HLE17 run on CdPt4Zn3 [I4/mmm] finished: density of states within about 0.2 eV of the Fermi energy = 0.197 states/eV per atom
v2-sregTM run on Nb4Se3S [P-6m2], at 5 GPa (remark: doubtful: the average over energy may be far from the value at the Fermi level itself, and can even change the other way) finished: density of states within about 0.2 eV of the Fermi energy = 0.512 states/eV per atom
vdW-DF3-opt1 run on ZrTe2 [P63/mmc] (remark: doubtful: the average over energy may be far from the value at the Fermi level itself, and can even change the other way) finished: density of states within about 0.2 eV of the Fermi energy = 0.403 states/eV per atom
PBEsol+SOC run on Cd6Cu [R-3] finished: density of states within about 0.2 eV of the Fermi energy = 0.304 states/eV per atom
r2SCAN+rVV10 run on Sc4PtIr3 [I4/mmm] finished: density of states within about 0.2 eV of the Fermi energy = 0.333 states/eV per atom
r2SCAN run on LaZr2Si [Cmcm] finished: density of states within about 0.2 eV of the Fermi energy = 1.179 states/eV per atom
HSEsol run on Sr2Mn4PbSi3 [Amm2], cell parameters taken from Sr2Mn4Si3Ge finished: density of states within about 0.2 eV of the Fermi energy = 0.388 states/eV per atom, spin polarization near the Fermi level = 1.85 %, largest on-site spin moment = 3.495 μ_B
PBEsol+SOC run on A15 V3Au finished: density of states within about 0.2 eV of the Fermi energy = 1.793 states/eV per atom